Simulation summary

Within DFT-PBE, BeGa2O4 (space group Fd-3m, no. 227) is found to have a bulk modulus of 186 GPa. reidite-type hafnium(IV) silicate was studied in DFT-PBEsol, where its bulk modulus equals 257 GPa. CoPdSi2 (space group P21) was studied in PET-OMat-S (machine-learned potential), where its bulk modulus equals 182 GPa. Within DFT-PBEsol, zinc telluride (space group R3m, no. 160) is found to have a bulk modulus of 51 GPa. Experiment gives ZnTe (zincblende, F-43m) a bulk modulus of 51 GPa.